Calculated properties

Q: What does Boltzmann equation in r2SCAN give for hexagonal ZnTe [P6_3mc]?
A: The off-diagonal share of the lattice thermal conductivity at room temperature from r2SCAN Boltzmann transport is 0.27 %, the max-to-min anisotropy ratio of the phonon thermal conductivity at room temperature from r²SCAN BTE calculations is 1.03, the r2SCAN BTE phonon thermal conductivity κph in the direction of poorest heat conduction at room temperature is 15.68 W/mK, the average frequency-normalised phonon linewidth at room temperature (Boltzmann transport, r2SCAN) is 0.96 % and the r2SCAN BTE lattice thermal conductivity at room temperature, averaged over x, y and z is 15.84 W/mK.
In the lab, ZnTe (F-43m) shows a thermal conductivity of 18 W/(m K) (300 K, lattice part).

Task: estimate the Boltzmann equation in r2SCAN result for tetragonal ZnGa2GeN4 [I-42m].
Answer: off-diagonal share of the lattice thermal conductivity at room temperature from r2SCAN Boltzmann transport 0.22 %, max-to-min anisotropy ratio of the phonon thermal conductivity at room temperature from r²SCAN BTE calculations 1.05, r2SCAN BTE phonon thermal conductivity κph in the direction of poorest heat conduction at room temperature 84.71 W/mK, average frequency-normalised phonon linewidth at room temperature (Boltzmann transport, r2SCAN) 0.39 % and r2SCAN BTE lattice thermal conductivity at room temperature, averaged over x, y and z 86.00 W/mK

Q: What does Boltzmann equation in r2SCAN+D4 give for rhombohedral AlSiTe [R-3m]?
A: The off-diagonal share of the lattice thermal conductivity at room temperature from r2SCAN Boltzmann transport is 0.21 %, the r2SCAN BTE lattice thermal conductivity at room temperature, averaged over x, y and z is 21.83 W/mK, the r2SCAN+vdW average phonon linewidth-to-frequency ratio at room temperature is 0.5 %, the r2SCAN BTE phonon thermal conductivity κph in the direction of poorest heat conduction at room temperature is 1.86 W/mK and the κL,max/κL,min (r2SCAN+vdW, 300 K) is 17.1.

Q: What does Boltzmann equation in r2SCAN give for Zn2GeSe4 [I-42m]?
A: The off-diagonal share of the lattice thermal conductivity at room temperature from r2SCAN Boltzmann transport is 1.14 %, the max-to-min anisotropy ratio of the phonon thermal conductivity at room temperature from r²SCAN BTE calculations is 1.63, the r2SCAN BTE phonon thermal conductivity κph in the direction of poorest heat conduction at room temperature is 5.65 W/mK, the average frequency-normalised phonon linewidth at room temperature (Boltzmann transport, r2SCAN) is 0.95 %, the r2SCAN BTE lattice thermal conductivity at room temperature, averaged over x, y and z is 6.84 W/mK and the r2SCAN orientationally averaged lattice thermal conductivity κ_lat for 20 nm grains at room temperature is 1.73 W/mK.